compound; space group; case; functional; result
laitakarite (Bi4Se3); R-3m; under biaxial strain of +3% in the (0001) plane, other dimensions fixed; rVV10; minimum optical phonon frequency ω_min at the Γ point (imaginary modes negative) 18.99 1/cm
Ga4CN2O; I-42m; on the lattice of Al4CN2O; r²SCAN+D4; "minimum optical phonon frequency ω_min at the Γ point (imaginary modes negative) 175.6 1/cm; direction-averaged optical dielectric constant 5.442; directionally averaged long-wavelength refractive index 2.333; birefringence n∥ − n⊥ relative to the optic axis -0.001"
Hf3PdSb2Zr3; P-62m; -; PET-OMAD-S (machine-learned potential); minimum optical phonon frequency ω_min at the Γ point (imaginary modes negative) 89.41 1/cm
AuTa3; Pm-3n; in the Hf3Au lattice; HSE; minimum optical phonon frequency ω_min at the Γ point (imaginary modes negative) 56.45 1/cm
L12 Rh3Ta; -; ε_[110] = -2.4%, uniaxial; r²SCAN; minimum optical phonon frequency ω_min at the Γ point (imaginary modes negative) 123.5 1/cm
PbS; P21/m; at 6 GPa; PET-OMAD-S (machine-learned potential); minimum optical phonon frequency ω_min at the Γ point (imaginary modes negative) 24.61 1/cm
Cd6S4SeTe; P3m1; -; r²SCAN; "minimum optical phonon frequency ω_min at the Γ point (imaginary modes negative) 20.13 1/cm; average lattice thermal conductivity at 300 K 4.015 W m-1 K-1; κph(300 K) perpendicular to the c axis 4.552 W m-1 K-1; isotopically pure lattice thermal conductivity κ_pure at 300 K, averaged over x, y and z 4.101 W m-1 K-1"
AlF9Sc2; P-3m1; (0001) biaxial strain, ε = -0.8%; r²SCAN+D3(BJ)-ATM; "minimum optical phonon frequency ω_min at the Γ point (imaginary modes negative) 38.23 1/cm; direction-averaged optical dielectric constant 2.048; directionally averaged long-wavelength refractive index 1.431; birefringence n∥ − n⊥ relative to the optic axis 0.008"